crystal & space group & method & remark & calculated gap between filled and empty bands at the mesh's k-points, which can be wider than the band gap (0 if under 0.1 eV) [eV] \\
\hline
cesium hexafluorovanadate(V) & P4$_2$/mcm, #132 & PBE+U & - & 3.35 \\
Sm$_2$Co$_3$Ga$_9$ & Cmcm, #63 & DFT-PBE & 4f levels left out & 0.00 \\